Simulation summary

formula & space group & functional & formation energy from the elements [eV per atom] \\
\hline
CdSeS & P2$_{1}$3, #198 & r2SCAN+rVV10 & -0.47 \\